According to LDA, orthorhombic Ta-Cr-Ir-Ni compound TaCrIrNi (space group Pmmm) has a cell volume V of 51.61 Å³, a number of formula units Z of 1 and a volume per atom of 12.90 Å³. According to r²SCAN, tetragonal La-Pd-Al compound LaPdAl5 (space group P4/mmm) has a cell volume V (7 atoms) of 136.9 Å³ and a volume per atom of 19.55 Å³. At the PET-OMat-S (machine-learned potential) level, tetragonal lanthanum nickel germanide (LaNi2Ge2) (space group I4/mmm) shows a cell volume V (10 atoms) of 175.2 Å³. At the r²SCAN level, tetragonal CuCa2O2F2 (space group I4/mmm) shows a cell volume V of 177.6 Å³ and a number of atoms in the cell of 14. According to PET-MAD-S 1.6+D3(BJ) (machine-learned potential), 36H-silicon carbide has a cell volume V (72 atoms) of 737.4 Å³ and a volume per atom of 10.24 Å³. According to PET-OMat-S (machine-learned potential), trigonal ordered Cd0.5Zn0.5Se (space group P3m1) has a cell volume V (4 atoms) of 106.8 Å³. At the LDA level, orthorhombic strontium zinc aluminum silicide (SrZn2AlSi) (space group Imm2) shows a cell volume V of 181.8 Å³ and a number of formula units Z of 2. At the GGA-PBEsol level, rhombohedral sodium niobium oxide (space group R3c) shows a cell volume V (hexagonal axes, 30 atoms) of 357.5 Å³. At the PET-OMat-S (machine-learned potential) level, monoclinic Cu2NaKRb2As2 (space group Pm) shows a cell volume V of 232.0 Å³, a number of formula units Z of 1 and a volume per atom of 28.99 Å³. According to GGA-PBEsol, tetragonal tantalum carbide (Ta4C5) (space group I4/m) has a cell volume V (18 atoms) of 213.1 Å³. At the HSEsol level, Sr2NiRu3Ge4 (space group C222) shows a cell volume V (20 atoms) of 364.6 Å³. At the r²SCAN level, La6CuPdAl6Si4 (space group P-62m) shows a cell volume V (Z = 1) of 400.0 Å³ and a volume per atom of 22.22 Å³. According to HSE06, tetragonal Sc4SiGeO10 (space group I-4m2) has a cell volume V of 409.8 Å³, a number of formula units Z of 2 and a volume per atom of 12.80 Å³. At the r²SCAN+rVV10 level, Cs6AlSb3 (space group P21/m) shows a cell volume V (20 atoms) of 870.4 Å³. At the SevenNet-l3i5 (machine-learned potential) level, tetragonal rhenium boride (Re2B) (space group I4/mcm) shows a cell volume V (Z = 4) of 139.2 Å³. At the MACE-MPA-0 (machine-learned potential) level, orthorhombic ordered Ga2.5Al0.5N2Sb (space group Pmm2) shows a cell volume V of 194.9 Å³ and a number of atoms in the cell of 12.